crystal	symmetry	method	ρ [g/cm^3]	decomposition energy ΔE_d (compound minus competing phases) [meV/atom]
orthorhombic ZnHfN2	Pmc21	GGA-PBEsol	8.58	70